With r2SCAN, we obtain for RbLi5O6 (space group Imm2) a mean distance from Li to its 6 nearest neighbours of 2.108 Å.